First-principles data

r²SCAN gives Zn2Ca2SiGe (P-6m2) a unit cell volume of 128.2 Å³ and a number of formula units Z of 1.
r²SCAN predicts that GaRuCu2 (P4/mmm) has a unit cell volume of 50.96 Å³ and a number of formula units Z of 1.